{"formula": "ReAlSi", "sg": "P4/nmm, #129", "xc": "r2SCAN+rVV10", "conventional cell volume (6 atoms) [Å³]": 80.58}
{"formula": "Ru4Zn2SnGe", "sg": "P4/mmm, #123", "xc": "SevenNet-l3i5 (machine-learned potential)", "conventional cell volume [Å³]": 116.1, "number of formula units Z": 1}
{"formula": "Gd2Bi", "sg": "P4/nmm, #129", "xc": "DFT-r2SCAN", "conventional cell volume (6 atoms) [Å³]": 183.6}
{"formula": "GeSbTe", "sg": "P-3m1, #164", "xc": "vdW-DF3-opt2", "conventional cell volume (Z = 2) [Å³]": 174.5}
{"formula": "TaVSn", "sg": "Imma", "xc": "DFT-PBEsol", "conventional cell volume [Å³]": 204.9, "number of formula units Z": 4, "volume per atom [Å³]": 17.08}
{"formula": "Cu3TaSe2S2", "sg": "Cmm2", "xc": "DFT-PBEsol", "conventional cell volume [Å³]": 335.9, "number of atoms in the cell": 16}
{"formula": "VSi5C6", "sg": "P-4m2, #115", "xc": "PET-OMat-S (machine-learned potential)", "conventional cell volume [Å³]": 128.4, "number of atoms in the cell": 12}
{"formula": "ZrO2", "sg": "P42/nmc", "xc": "DFT-PBEsol", "conventional cell volume (Z = 2) [Å³]": 66.60, "volume per atom [Å³]": 11.10}
{"formula": "Ag5SeF4", "sg": "I4/m", "xc": "DFT-r2SCAN", "conventional cell volume (20 atoms) [Å³]": 315.2}
{"formula": "Ta5VPtSb", "sg": "Pmm2, #25", "xc": "DFT-r2SCAN", "conventional cell volume [Å³]": 138.9, "number of formula units Z": 1, "volume per atom [Å³]": 17.36}
{"formula": "Zr3TiO8", "sg": "P-1, #2", "xc": "DFT-HSE06", "conventional cell volume (24 atoms) [Å³]": 271.4}
{"formula": "Cu2TlSe2", "sg": "I4/mmm", "xc": "DFT-PBEsol", "conventional cell volume [Å³]": 202.0, "number of formula units Z": 2}
{"formula": "RbWO3", "sg": "Pm-3m, #221", "xc": "PET-MAD-S 1.6 (machine-learned potential)", "conventional cell volume [Å³]": 62.62, "number of atoms in the cell": 5}
{"formula": "TiCuSi", "sg": "P63/mmc, #194", "xc": "OFR2", "conventional cell volume [Å³]": 80.52, "number of formula units Z": 2}
{"formula": "MgBeHg2S4", "sg": "I-42m, #121", "xc": "HISS", "conventional cell volume [Å³]": 341.6, "number of atoms in the cell": 16}
{"formula": "Ta3SiN", "sg": "Cmcm, #63", "xc": "DFT-r2SCAN", "conventional cell volume [Å³]": 277.6, "number of formula units Z": 4}